DFT results

MgLaZn2In [I-4m2], neutral La-on-In antisite, 25-atom cell, from the pure elements
functional: r2SCAN+SOC
remark: doubtful: it includes the strain energy of another functional's geometry
defect formation energy: 1.99 eV

BaMgSi [P4/nmm, no. 129], neutral missing silicon atom (V(Si)), Si-rich regime
functional: r²SCAN
defect formation energy: 2.13 eV

ordered CdS0.6Se0.4 [Immm, no. 71], neutral missing sulfur atom (V(S)) (site 1 of 2), 30-atom supercell, elemental reference states
functional: PET-OMat-S+D3(BJ) (machine-learned potential)
defect formation energy: 2.62 eV

FeAlO(PO4) [P21/c, no. 14], neutral missing oxygen atom (V(O)), O-rich regime
functional: r2SCAN+U
defect formation energy: 5.09 eV

CTAS (Ca3Al3Si2TaO14), neutral missing calcium atom (V(Ca)), 46-atom supercell, elemental reference states
functional: GGA-PBEsol
defect formation energy: 10.60 eV

CdZn5SSe5 [Cm, no. 8], neutral sulfur-on-selenium antisite defect (S(Se)) (site 5 of 5), 36-atom supercell, elemental reference states
functional: optB86b-vdW
remark: doubtful: it includes the strain energy of another functional's geometry
defect formation energy: -0.35 eV

Ti8C4N3O [R-3m], neutral Ti vacancy (next to 3 C and 3 N), 32-atom cell, from the pure elements
functional: HSE
remark: doubtful: it includes the strain energy of another functional's geometry
defect formation energy: 6.17 eV

Sr8Cu3In4N5 [Immm], neutral In vacancy, site 4g at 0 0.35 0, In-rich
functional: r²SCAN
defect formation energy: 0.60 eV

CsMnAs [P4/nmm], neutral Mn-on-As antisite, 24-atom cell, from the pure elements
functional: MACE-MPA-0 (machine-learned potential)
remark: doubtful: it relaxed to a cell whose proportions differ from the given one's by over 8%
defect formation energy: 3.64 eV

Ti5In6 [Immm, no. 71], neutral missing titanium atom (V(Ti)) (site 3 of 3), 33-atom host supercell, Ti-rich regime
functional: MACE-MPA-0 (machine-learned potential)
defect formation energy: 1.44 eV

hexagonal GdInO3, neutral missing oxygen atom (V(O)), O-rich regime
functional: r²SCAN
defect formation energy: 4.05 eV

Zr3TlS [Cmcm, no. 63], neutral missing sulfur atom (V(S)), S-rich regime
functional: r²SCAN
defect formation energy: 4.40 eV

MnCo3Ge2 [P-3m1, no. 164], neutral missing cobalt atom (V(Co)), Co-rich regime
functional: r²SCAN
defect formation energy: 0.54 eV

Mo3SnS6Se2 [P3m1, no. 156], neutral missing molybdenum atom (V(Mo)) (site 3 of 3), 36-atom supercell, elemental reference states
functional: rVV10
defect formation energy: 4.90 eV

Nb2VW [P4/mmm, no. 123], neutral missing niobium atom (Va(Nb)), 32-atom supercell, elemental reference states
functional: GGA-PBEsol
remark: not the ground state; doubtful
defect formation energy: 4.06 eV

stannite Cu2CdGeSe4 [I-42m], neutral Se vacancy, Se-rich
functional: r²SCAN
defect formation energy: 2.14 eV

MgZn2SeTe2 [P3m1, no. 156], neutral zinc self-interstitial (Zn(i)), 24-atom supercell, elemental reference states
functional: HSE
remark: doubtful: it includes the strain energy of another functional's geometry
defect formation energy: 2.42 eV

MgInBi [F-43m, no. 216], neutral indium-on-magnesium antisite defect (In(Mg)), 24-atom supercell, elemental reference states
functional: r²SCAN
remark: doubtful
defect formation energy: 0.72 eV

Ti3O3N2 [Cmcm, no. 63], neutral missing nitrogen atom (V(N)), N-rich regime
functional: r²SCAN
defect formation energy: 2.40 eV

Ir2TaO6 [P42/mnm, no. 136], neutral missing oxygen atom (V(O)), O-rich regime
functional: r²SCAN
defect formation energy: 3.95 eV

WNi2 [Immm, no. 71], neutral missing tungsten atom (V(W)), 27-atom host supercell, Ni-rich regime
functional: r²SCAN
defect formation energy: 2.25 eV

Cd2HgTe3 [Cm, no. 8], neutral missing tellurium atom (V(Te)) (site 1 of 6), 36-atom supercell, elemental reference states
functional: HSE
remark: doubtful: it includes the strain energy of another functional's geometry
defect formation energy: 2.81 eV

Pb2GeTeSe2 [P3m1], neutral Se vacancy, Se-rich
functional: r2SCAN+rVV10
defect formation energy: 2.57 eV

VRu2Zn [Fm-3m], neutral Zn vacancy, 32-atom cell, from the pure elements
functional: r2SCAN+SOC
defect formation energy: 2.73 eV

UCu2P2O10 [C2/m], neutral H interstitial, 30-atom cell, from the pure elements
functional: GGA-PBEsol
defect formation energy: -0.90 eV

Cd5Zn2S7 [Cm, no. 8], neutral missing sulfur atom (V(S)) (site 4 of 7), 28-atom supercell, elemental reference states
functional: LDA
remark: doubtful: it includes the strain energy of another functional's geometry
defect formation energy: 3.02 eV

Ca6SnO8 [Fm-3m], neutral Ca vacancy, Ca-rich
functional: r²SCAN
defect formation energy: 9.60 eV

Pb2O(CO3) [P212121, no. 19], neutral missing carbon atom (V(C)), C-rich regime
functional: r²SCAN
defect formation energy: 6.27 eV

ordered Hf0.5Zr0.5O2 [P21, no. 4], neutral missing oxygen atom (V(O)), under O-rich growth conditions, 2a site at x = 0.04, y = 0.25, z = 0.73
functional: r²SCAN
defect formation energy: 6.37 eV

Pd3In7 [Im-3m], neutral Pd vacancy, Pd-rich
functional: r²SCAN
defect formation energy: 1.86 eV

In3Al3P4As2 [P3m1, no. 156], neutral missing phosphorus atom (V(P)) (site 3 of 4), 36-atom supercell, elemental reference states
functional: r2SCAN+D3(BJ)
remark: doubtful: it includes the strain energy of another functional's geometry
defect formation energy: 4.06 eV

Ba2Ag2NiO2Se2 [I4/mmm, no. 139], neutral missing silver atom (V(Ag)), Ag-rich regime
functional: r²SCAN
defect formation energy: 0.59 eV